First-principles data

[PET-OMAD-S (machine-learned potential)] orthorhombic W₂ReO₉ in Cmmm: unit cell volume (24 atoms) = 357.2 Å³, volume per atom = 14.88 Å³